PBEsol gives Ti₃Si₄ [Cmcm] a net magnetic moment of 0.00 μB/formula unit. r2SCAN gives Ca₄PtO₆ [R3̄c] a magnetic moment of 0.00 μB per formula unit. AK13 gives TaNbVO₆ [Cm] (remark: another spin order may be lower) a net magnetic moment of 3.00 μB per formula unit. N12 gives Ba₄HfSn₂RuO₁₂ [R3̄m] (remark: another spin order may be lower) a net magnetic moment of 2.0 μB per formula unit. HSE06 predicts that SrCa3GeSi [Pmn21] has a total spin moment of 0.00 μB/formula unit. r²SCANh gives La₂ZnTiO₆ [P2₁/c] a magnetic moment per formula unit of 0.00 μB. HSE06 predicts that Lu₁₀O₁₁(SeO₃)₄ [P1] has a total magnetic moment of 0.00 μB/formula unit. PBEsol predicts that Mo₆Co₇ [R3̄m] has a magnetic moment of 1.88 μB per formula unit. PBE predicts that Fe₅B₂Si [I4/mcm] has a magnetic moment of 8.67 μB per formula unit. r²SCAN+rVV10 gives AgTaMo2S6 [Cmc21] a total magnetic moment of 0.00 μB per formula unit. PBEsol predicts that FePtNi₃ [Imm2] (remark: another spin order may be lower) has a total spin moment per formula unit of 4.94 μB. r²SCAN+rVV10 predicts that Rb4TeSe [P21/m] has a magnetic moment of 0.00 μB per formula unit. r2SCAN predicts that TbZrVO₆ [P2/c] (remark: 4f moments left out) has a magnetic moment of 0.00 μB/formula unit. r2SCAN predicts that BaZrB₂O₆ [C2] has a total magnetic moment per formula unit of 0.00 μB. PBEsol predicts that LaCeCu₂Si₂ [P3̄m1] (remark: another spin order may be lower) has a magnetic moment of 0.69 μB per formula unit. r²SCAN+rVV10 gives Ga₂TiS₅ [Cm] a magnetic moment per formula unit of 0.00 μB.